First-principles data

MnBr2 (space group I-42d) was studied in r2SCAN+U, where its total magnetization per formula unit equals 0.00 μB.

Within r2SCAN meta-GGA, MgPt4Ag (space group Cmmm) is found to have a net moment per formula unit of 0.00 μB.

Within r2SCAN meta-GGA, Bi₂TeSe₂ (space group No. 160) is found to have a total spin moment of 0.00 μB/formula unit.

Within HSE06 hybrid DFT, V5Tc5O24 (space group P21212) is found to have a total magnetic moment per formula unit of 0.00 μB.

Zn(N3)2 (space group C2) was studied in HSE06 hybrid DFT, where its magnetic moment equals 0.00 μB/formula unit.

gittinsite (ZrCaSi₂O₇) was studied in r2SCAN meta-GGA, where its total magnetic moment per formula unit equals 0.00 μB.

Co₂RhIr (space group No. 8) was studied in optB86b-vdW (remark: another spin order may be lower), where its total magnetic moment equals 2.19 μB per formula unit.

Within r2SCAN meta-GGA, BAsS₄ (space group No. 82) is found to have a magnetic moment of 0.00 μB per formula unit.

Within r2SCAN meta-GGA, ReV₅Si₂ (space group No. 134) is found to have a net moment of 0.00 μB/formula unit.

OsAgF₆ (space group No. 148) was studied in r2SCAN meta-GGA, where its total magnetic moment equals 0.00 μB per formula unit.

Within GGA-PBE, Li₂B₃C₃ (space group No. 193) is found to have a net magnetic moment of 0.00 μB per formula unit.

Within r2SCAN meta-GGA, Tl2GeF6 (space group Fm-3m) is found to have a total magnetic moment of 0.00 μB per formula unit.

VCa₃O₄ (space group No. 221) was studied in PW91+U, where its total magnetic moment equals 0.00 μB per formula unit.

Within optB86b-vdW, Ge₂As₂Te₅ (space group No. 164) is found to have a total magnetic moment of 0.00 μB per formula unit.

PdBaTe (space group No. 198) was studied in r2SCAN meta-GGA, where its total spin moment equals 0.00 μB per formula unit.

Within GGA-PBE, Cs2BaTe2 (space group Cmc21) is found to have a total magnetization per formula unit of 0.00 μB.

PtHf2S5 (space group C2/m) was studied in r2SCAN+rVV10, where its net magnetic moment equals 0.00 μB per formula unit.

Within r2SCAN meta-GGA, Ni₂Mg₃La₄ (space group No. 10) is found to have a total spin moment of 0.00 μB/formula unit.

hexagonal FeGe was studied in WC (remark: other calculations of this phase find no net moment), where its magnetic moment per formula unit equals 1.42 μB.

Within GGA-PBE, Mg₃BO₃F₃ (space group No. 176) is found to have a magnetic moment of 0.00 μB/formula unit.

AcRhSi (space group P4/nmm) was studied in r2SCAN+rVV10, where its total magnetic moment equals 0.00 μB per formula unit.

GdBaCl₅ (space group No. 15) was studied in r2SCAN meta-GGA (remark: the magnetic order is undecided), where its magnetic moment equals 7.0 μB per formula unit.

MoWV₂Te₈ (space group No. 187) was studied in GGA-PBE (remark: another spin order may be lower), where its total spin moment equals 1.80 μB per formula unit.

Within r2SCAN meta-GGA, TcYCa₂O₆ (space group No. 14) is found to have a magnetic moment per formula unit of 2.0 μB.

Within GGA-PBE, AuKI₃ (space group No. 14) is found to have a total spin moment of 0.00 μB/formula unit.

C15 ZrFe2 (space group Fd-3m) was studied in optB88-vdW, where its net moment equals 3.0 μB/formula unit.

Within r2SCAN+rVV10, GaIn₄As₅ (space group No. 119) is found to have a magnetic moment of 0.00 μB per formula unit.

Within HSE06 hybrid DFT, FeTaZr₂ (space group No. 99) is found to have a net moment of 1.57 μB/formula unit.

Within r2SCAN meta-GGA, ReMoS₄ (space group No. 187) (remark: another spin order may be lower) is found to have a total spin moment of 0.88 μB per formula unit.

Within r2SCAN meta-GGA, Al₃Ag₇ (space group No. 59) is found to have a total magnetic moment per formula unit of 0.00 μB.

AuMg₃Sr₄ (space group No. 123) was studied in r2SCAN meta-GGA, where its total magnetic moment equals 0.00 μB/formula unit.

Within r2SCAN meta-GGA, Cr₃Sr₅O₁₀ (space group No. 139) (remark: another spin order may be lower) is found to have a total magnetic moment of 1.10 μB per formula unit.